Calculated properties

Within r2SCAN+U, CrNaCs2F6 (space group R-3m) is found to have a magnetization M of 0.30 μ_B/atom. NiCoP (space group Pnma) was studied in r2SCAN, where its Ni quadrupolar coupling magnitude equals 4.63 MHz, its highest Ni NQR frequency equals 2.51 MHz, its Vzz(P) equals -1.05 ×10²¹ V/m² and its P quadrupolar asymmetry parameter ηQ equals 0.57. Within HSE06, Cd2BaF7 (space group I4/mmm) is found to have a theoretical single-spin-channel band gap of 6.43 eV. a (101)-oriented Mo16Ta2H3Te24 surface (space group P-1) was studied in r2SCAN, where its surface energy per unit area equals 0.37 J/m². SrPtBi (space group I41md) was studied in r2SCAN+rVV10, where its Bi quadrupolar coupling magnitude equals 85.2 MHz and its highest Bi NQR frequency equals 14.0 MHz. Within r2SCAN with spin–orbit coupling, electrons as charge carriers in pyrochlore scandium pyrogermanate is found to have a Seebeck coefficient at 900 K and a carrier concentration of 1e+18 cm⁻³ of -859 μV K⁻¹, a Seebeck coefficient at 900 K and a carrier concentration of 1e+19 cm⁻³ of -660 μV K⁻¹, a Seebeck coefficient at 900 K and a carrier concentration of 1e+20 cm⁻³ of -462 μV K⁻¹ and a Seebeck coefficient at 900 K and a carrier concentration of 1e+21 cm⁻³ of -266 μV K⁻¹. a (001)-oriented C8H6Br2Cl2CuN4 surface (space group P21/c) (terminated by H (out of NH) over C, N (out of NH), H, C, C, Cl, NBr, C, CuH2, C, NBr, Cl, C, C, H, NH, C, C, NH and H) was studied in r2SCAN+rVV10, where its theoretical electronic band gap of the surface equals 1.13 eV. Within r2SCAN+rVV10, Au2CrO2 (space group P-3m1) (-1% biaxial strain in the (0001) plane) (remark: doubtful: the k-mesh, or the interpolation on it, may be too coarse) is found to have a magnetization M of 0.54 μ_B/atom. ordered SrSe0.25Te0.75 (space group Cmmm) was studied in PBEsol, where its average volume per atom equals 34.6 A^3/atom. Within r2SCAN+DMFT at 600 K with a fixed double counting, paramagnetic, Al4CoGd (space group Cmcm) (double counting: fixed, bands: r2scan, kelvin: 600) is found to have a DMFT bandgap Eg in the PM phase of 0.0 eV, a m*/m_DFT from DMFT of 1.09, a γ per formula unit (DMFT) of 5.2 mJ/(mol K²), a largest PM-state long-lived site magnetic moment along one axis calculated with DMFT of 0.07 Bohr magnetons and a maximum root-mean-square z component of the instantaneous local moment in DMFT of 1.27 Bohr magnetons. amorphous Si0.77Mg0.23O1.423N0.232 was studied in HSE06 (remark: a learned potential made the glass), where its theoretical band gap Eg including band-tail states equals 4.620 eV. Within r2SCAN+U and HSE06, FeHC5O4 (space group C2/m) is found to have a total (electronic + ionic) dielectric constant of 6.5. Within r2SCAN, Cu2BaTe2 (space group I4/mmm) is found to have an electronic band gap at the r2SCAN level without SOC of 0.37 eV. CaLaPt2In4 (space group Amm2) was studied in r2SCAN, where its La quadrupolar coupling magnitude equals 61.7 MHz and its highest La NQR frequency equals 13.1 MHz. PdTi4S8 (space group C2/m) was studied in r2SCAN, where its average volume per atom equals 18.5 A^3/atom. Al2Mg3Co6Si (space group Immm) (external pressure of 4.5 GPa) was studied in r2SCAN, where its average volume per atom equals 11.5 A^3/atom. Within r2SCAN, AlCrVC (space group P63mc) is found to have a Vzz(C) of 0.29 ×10²¹ V/m² and a C quadrupolar asymmetry parameter ηQ of 0.89. Within r2SCAN, U2AsN2 (space group P-3m1) is found to have a worst-axis ρ0λ of 55.9 ×10⁻¹⁶ Ω m² and a degree of spin polarization of the current of 100 %. La3Ge6N11 (space group P4bm) was studied in r2SCAN (remark: without LO-TO splitting), where its highest optical phonon frequency at Γ equals 994 cm⁻¹. delafossite RhCuO2 (space group R-3m) was studied in r2SCAN shifted to the HSE06 gap, where its refractive index at 589 nm (E ⊥ c) equals 3.02 and its nc(589 nm) equals 2.87. CoGaCrO4 (space group P4122) was studied in r2SCAN+U (remark: without LO-TO splitting), where its highest optical phonon frequency at Γ equals 693 cm⁻¹. Al9Cu2Sr (space group P6/mmm) was studied in HSE06, where its frequency of the lowest Γ-point optical mode (negative values denote imaginary frequencies) equals -76.10 cm⁻¹. Within r2SCAN, InFeSc4 (space group C2/c) (remark: elastically unstable) is found to have a single-crystal elastic constant C11 of 115 GPa, a single-crystal elastic constant C12 of 21.4 GPa, a single-crystal elastic constant C13 of 41.0 GPa, a single-crystal elastic constant C22 of 88.5 GPa, a single-crystal elastic constant C23 of 43.3 GPa and a single-crystal elastic constant C33 of 93.8 GPa. Within PBEsol+DMFT at 600 K with a fixed double counting, PdV4 (space group I4/m) (double counting: fixed, bands: pbesol, kelvin: 600) is found to have a spectral weight on magnetic ions normalised to the total at the poorer edge of the DMFT energy gap, assigned 0 if there is no gap or a broad band sets it of 0.00 %. Au2Y6C (space group P21/c) was studied in r2SCAN, where its worst-axis ρ0λ equals 39.9 ×10⁻¹⁶ Ω m². Ga2BaTe2S2 (space group Cccm) was studied in r2SCAN+rVV10, where its single-crystal elastic constant C44 equals 7.9 GPa, its single-crystal elastic constant C55 equals 21.4 GPa and its single-crystal elastic constant C66 equals 16.3 GPa. Within r2SCAN+rVV10, α-lead monoxide (space group P4/nmm) (-0.8% uniaxial strain parallel to [100]) is found to have a frequency of the lowest Γ-point optical mode (negative values denote imaginary frequencies) of 85.95 cm⁻¹. Nb2MoRu4Ir (space group P4/mmm) was studied in HSE06, where its average volume per atom equals 14.6 A^3/atom. Within HSE06, W3ZrTl2O12 (space group R-3m) is found to have a theoretical minimum direct band gap of 4.00 eV, a theoretical fundamental gap including spin–orbit effects of 3.81 eV and a theoretical smallest same-k valence-to-conduction gap with SOC of 3.98 eV. Within MACE-MPA-0 (machine-learned potential), Sn2SrRb2Se4 (space group C2/m) is found to have a bulk modulus B0 of 17 GPa. Within r2SCAN+U, Mn2SiO4 (space group Pnma) (at 300 K) is found to have a median speed of heat-carrying phonons along the lowest-κ direction of 2.4 km/s and a median phonon lifetime (heat-carrying modes, minimum-κ direction) of 8.4 ps. HgCd2BeSe4 (space group Pmm2) was studied in PBEsol (remark: doubtful), where its harmonic average of the effective mass of holes over crystal directions equals 0.154 m₀.